Computed values

## K2PbZr3O8 (potassium lead zirconium oxide) [R3m]
r²SCAN shifted to the HSE06 gap + spin-orbit coupling results
refractive index at long wavelengths: 1.93
electronic permittivity: 3.72
refractive index at 589 nm: 1.98
birefringence at long wavelengths: 0.142
birefringence at 589 nm: 0.155
Abbe number: 28

## Ba3Sr3Sb2N2 [P63/mmc], p-type conduction
HSE06 + spin-orbit coupling results
Seebeck coefficient at 600 K (doping 1e+18 per cm³): 474 μV/K
Seebeck coefficient at 600 K (doping 1e+19 per cm³): 284 μV/K
Seebeck coefficient at 600 K (doping 1e+20 per cm³): 133 μV/K

## olivine-type Mg2SiS4 [Pnma], Si on S's site, site 8d at 0.17 0.52 0.25
HSE results
remark: further charges may be stable
transition level above valence band (0/-1): 2.59 eV
transition level below conduction band (0/-1): 1.44 eV
transition level above valence band (-1/-2): 3.38 eV
transition level below conduction band (-1/-2): 0.64 eV

## Ba2CrWO6 (barium chromium tungsten oxide) [I4/mmm]
r²SCAN+U shifted to the HSE06 gap results
refractive index at long wavelengths: 2.24
electronic permittivity: 5.00
refractive index at 589 nm: 2.38
birefringence at long wavelengths: 0.105
birefringence at 589 nm: 0.124
onset of direct absorption at 1 per μm: 2.28 eV

## Li2ZnGe (lithium zinc germanide) [F-43m]
revPBE results
formation energy: -0.31 eV per atom

## CsRbOsO4 (cesium rubidium osmium oxide) [I-4], (100) facet, 13.2 Å film
HSEsol+SOC results
theoretical band gap: 2.35 eV

## BiCuSF2 [Cmcm], p-type conduction
HSE06 + spin-orbit coupling results
highest power factor over relaxation time (300 K): 8.7 ×10¹⁰ W/(m K² s)
highest power factor over relaxation time (600 K): 25 ×10¹⁰ W/(m K² s)
highest power factor over relaxation time (900 K): 38 ×10¹⁰ W/(m K² s)

## Cd3BeS4 [I-42m]
r²SCAN results
electron density of states mass: 0.21 m_e
effective density of conduction states at 300 K: 2.4e+18 per cm³
distance to the next conduction band: 1.57 eV
hole mass: 0.87 m_e
hole density of states mass: 1.6 m_e
effective density of valence states at 300 K: 5.2e+19 per cm³

## C26H22N4O4 [P-1]
r²SCAN+rVV10 results
electrons per atom (filled shells, C 2p): 2.7
band centre from the valence band top (filled shells, C 2p): -4.78 eV
electrons per atom (filled shells, H 1s): 0.7
band centre from the valence band top (filled shells, H 1s): -5.84 eV
electrons per atom (filled shells, O 2p): 4.7
band centre from the valence band top (filled shells, O 2p): -3.65 eV

## Na3La2PrTe6 (sodium lanthanum praseodymium telluride) [C2/m]
r²SCAN+rVV10 shifted to the HSE06 gap results
refractive index at long wavelengths: 2.60
electronic permittivity: 6.76
refractive index at 589 nm: 2.96
birefringence at long wavelengths: 0.145
birefringence at 589 nm: 0.235
onset of direct absorption at 1 per μm: 2.71 eV

## W-Ni compound W6Ni7 [R-3m], +1.5% biaxial strain in the (0001) plane
r²SCAN results
strain normal to the (0001) plane: -0.981 %

## CuWO3F2 [P21/m]
Boltzmann equation in r²SCAN+U results
share of the lattice thermal conductivity that is tunnelling between modes at 300 K by the Boltzmann equation in r2SCAN+U: 14.93 %
mean width of the phonons, as a share of their frequency, in r2SCAN+U at 300 K: 4.0 %

## CeThO4 [P4/mmm]
the RPA on the bulk modulus (on r²SCAN's orbitals) results
bulk modulus by the RPA: 202 GPa

## CdGeAsP [Cc], electrons
HSE06 + spin-orbit coupling results
highest power factor over relaxation time (300 K): 1.3 ×10¹⁰ W/(m K² s)
highest power factor over relaxation time (600 K): 10 ×10¹⁰ W/(m K² s)
highest power factor over relaxation time (900 K): 31 ×10¹⁰ W/(m K² s)

## Ag2S [Cmcm]
r²SCAN shifted to the HSE06 gap results
refractive index at 589 nm (along a): 3.28
refractive index at 589 nm (along b): 3.13
refractive index at 589 nm (along c): 2.89
expt.: Ag2S (P21/c): refractive index = 3.55 (at 589 nm), refractive index = 3.55 (at 589 nm, only one index listed)

## Rb2Zn3(SeO3)4 [P21/c]
r²SCAN0 results
theoretical band gap: 6.70 eV

## Mg-Ni-Au-Zn compound Mg2Ni2AuZn5 [P4/mbm]
r²SCAN results
absorption of a small sphere in water (400 to 700 nm): 15 μm²/μm³
absorption of a small sphere in water (700 to 1350 nm): 3.4 μm²/μm³

## Ba2Rh2Ir3B4 [Fmmm]
r²SCAN results
shear modulus: 90.5 GPa
Young's modulus: 232 GPa
Poisson ratio: 0.28
density: 11 g/cm³
hydrostatic bulk modulus: 172 GPa
universal anisotropy index: 0.24

## SnV6O12 (tin vanadium oxide) [R-3]
r²SCAN+U results
tensile strain at the peak stress: 6 %
ideal tensile strength along c: 11.9 GPa

## InMoS2 (indium molybdenum sulfide) [P63/mmc]
r²SCAN+rVV10 results
resistivity times mean free path along worst axis: 16.6 ×10⁻¹⁶ Ω m²

## cubic Ge(110) with a pyrochlore Lu2Sn2O7(110) overlayer
r²SCAN+rVV10 results
work of separation: 1.20 J/m²
shortest distance across: 1.83 Å
interface dipole: -0.76 eV

## AgPb2Br5 [C2/c]
r²SCAN+rVV10 results
vibrational free energy (50 K): 12 meV/atom
vibrational free energy (100 K): 1 meV/atom
vibrational free energy (200 K): -36 meV/atom
vibrational free energy (298 K): -85 meV/atom
vibrational free energy (600 K): -280 meV/atom
vibrational free energy (1000 K): -599 meV/atom

## ordered Cs0.8Rb0.2Br [Immm]
r²SCAN+rVV10 results
mean Bader charge (Cs): 0.83 e
mean Bader charge (Rb): 0.85 e
mean Bader charge (Br): -0.84 e

## Hf-Zr-Ru compound HfZr4Ru [C2/m]
r²SCAN results
remark: metallic, and in good metals electrons carry most of the heat
bulk over shear modulus: 2.08
longitudinal sound speed: 4.71 km/s
transverse sound speed: 2.55 km/s
mean sound speed: 2.84 km/s
Debye temperature: 307 K
minimum lattice thermal conductivity: 0.72 W/(m K)

## ZrCuSiAs [P4/nmm]
revTPSS results
density: 6.79 g/cm³
states at Fermi level: 0.16 per eV per atom

## CaMg3Pd2 [P6/mmm]
r²SCAN results
permittivity at 633 nm (ε1): -14
permittivity at 633 nm (ε2): 6.6

## Al0.8125Ga0.1875As/Ge interface on Ge(110)
HSE06 + spin-orbit coupling results
remark: this method failed a lab check: barrier for electrons
electron barrier from the first layer into the second: -0.112 eV

## ordered FeSe0.5S1.5 [Pm], at 300 K
r²SCAN results
frequency below which heat is carried (50%): 131 cm-1
frequency below which heat is carried (90%): 248 cm-1

## ZnPS3 [C2/m]
LDA results
lowest optical phonon at the zone centre (negative if imaginary): 62.60 cm⁻¹

## Co-Rh-Pt compound CoRhPt2 [Cmmm]
r²SCAN + spin-orbit coupling results
orbital moments (spins along b, Co): 0.099 μB
orbital moments (spins along a, Pt): 0.049 μB

## La4Pd3Si [Pmm2]
r²SCAN results
reflectance (450 nm): 44 %
reflectance (550 nm): 50 %
reflectance (633 nm): 53 %
reflectance (650 nm): 54 %

## Ca2LaCu4Ga2 [C2/m], (110) surface, 7.8 Å film
HSE results
remark: doubtful: it includes the strain energy of another functional's geometry
surface energy: 1.06 J/m²